Computed values

1. Li2HgSiTe4 (I-42m): HSE magnetic moment per atom 0.00 μB/atom
2. Ag2RuSbO6 (R-3): r²SCAN magnetic moment per atom 0.00 μB/atom
3. InAs (indium arsenide) (P4/nmm): GGA-PBE magnetic moment per atom 0.00 μB/atom
4. YMnSbO (P4/nmm): r2SCAN+rVV10 magnetic moment per atom 0.00 μB/atom
5. BaHgTe2 (Pnma): r2SCAN+rVV10 magnetic moment per atom 0.00 μB/atom
6. Nd2O3 (neodymium oxide) (Pmma): r²SCAN (remark: 4f moments left out) magnetic moment per atom 0.00 μB/atom
7. ThReBN (P4/nmm): r²SCAN (remark: the magnetic order is undecided) magnetic moment per atom 0.10 μB/atom
8. ThU2Se3S3 (P-62m): r²SCAN magnetic moment per atom 0.00 μB/atom
9. Rb2SnP2 (rubidium tin phosphide) (Ibam): r²SCAN magnetic moment per atom 0.00 μB/atom
10. SbPSe3 (P3): r²SCAN magnetic moment per atom 0.00 μB/atom
11. LuCuSi (lutetium copper silicide) (P6_3mc): r²SCAN magnetic moment per atom 0.00 μB/atom
12. K2NaZn3P3 (potassium sodium zinc phosphide) (P-6m2): r²SCAN magnetic moment per atom 0.00 μB/atom
13. LiTi2Cl6 (lithium titanium chloride) (P-31m): rev-vdW-DF2 (remark: the magnetic order is undecided) magnetic moment per atom 0.33 μB/atom
14. RhIrBeSi (rhodium iridium beryllium silicide) (F-43m): GGA-PBEsol magnetic moment per atom 0.00 μB/atom
15. V2B2P (P-6m2): r²SCAN magnetic moment per atom 0.00 μB/atom
16. LiBaRhF6 (lithium barium rhodium fluoride) (P312): r²SCAN magnetic moment per atom 0.00 μB/atom
17. Sr2Ca3Lu4O11 (C2/m): r²SCAN magnetic moment per atom 0.00 μB/atom
18. Co20Ga3B6 (cobalt gallium boride) (Fm-3m): r²SCAN magnetic moment per atom 0.82 μB/atom
19. Li3Ge2Cl7 (P-1): r2SCAN+rVV10 magnetic moment per atom 0.00 μB/atom
20. Ba2NiIrO6 (barium nickel iridium oxide) (Fm-3m): r2SCAN+U magnetic moment per atom 0.50 μB/atom
21. TiSi3Se4S4 (P-4): vdW-DF-cx magnetic moment per atom 0.00 μB/atom
22. Ta3Nb2IrB2 (Amm2): r²SCAN magnetic moment per atom 0.00 μB/atom
23. Ag3F2 (I4/mmm): HSE magnetic moment per atom 0.00 μB/atom
24. La2MoO6 (I-42m): r2SCAN+D4 magnetic moment per atom 0.00 μB/atom
25. Li6NiN3 (lithium nickel nitride) (P2): r²SCAN magnetic moment per atom 0.00 μB/atom
26. Co8FeS8 (Fm-3m): r²SCAN (remark: the magnetic order is undecided) magnetic moment per atom 0.06 μB/atom
27. Cs2ThSe3 (cesium thorium selenide) (C2/m): r2SCAN+rVV10 magnetic moment per atom 0.00 μB/atom
28. SrIr3Ge2 (strontium iridium germanide) (P6/mmm): r²SCAN magnetic moment per atom 0.00 μB/atom
29. SrSb3 (strontium antimonide) (Pm-3m): r2SCAN+rVV10 magnetic moment per atom 0.00 μB/atom
30. Sb2AsBr2 (C2/m): r2SCAN+rVV10 magnetic moment per atom 0.00 μB/atom
31. PdAgBi4 intermetallic (P4/mmm): GGA-PBE magnetic moment per atom 0.00 μB/atom
32. Na2Li2P2S6 (C2/m): r²SCAN magnetic moment per atom 0.00 μB/atom